Simulation summary

At the r²SCAN level, SrLaAg2As2 (strontium lanthanum silver arsenide) (P-3m1, No. 164) shows a unit cell volume of 147.0 Å³ and a number of formula units Z of 1.
According to PET-MAD-S 1.6 (machine-learned potential), MgLiN (magnesium lithium nitride) (P42/mmc, No. 131) has a unit cell volume of 68.94 Å³ and a number of atoms in the cell of 6.
According to r²SCAN, MgZn4Se5 (I-4) has a unit cell volume of 468.4 Å³ and a number of atoms in the cell of 20.
At the r²SCAN level, Sr4PtZr3O12 (strontium platinum zirconium oxide) (P-1, No. 2) shows a unit cell volume (20 atoms) of 269.4 Å³ and a volume per atom of 13.47 Å³.
According to rSCAN, BaSnCO (P3m1) has a unit cell volume (Z = 1) of 82.27 Å³.
According to r2SCAN+rVV10, MoOCl4 (I4, No. 79) has a unit cell volume of 275.6 Å³ and a number of atoms in the cell of 12.
According to PET-OMat-S (machine-learned potential), Co2AlSi2 (cobalt aluminum silicide) (P-3m1, No. 164) has a unit cell volume of 62.26 Å³ and a number of formula units Z of 1.
According to SevenNet-l3i5 (machine-learned potential), CaY2Te3 (calcium yttrium telluride) (P-3m1, No. 164) has a unit cell volume (Z = 1) of 183.3 Å³.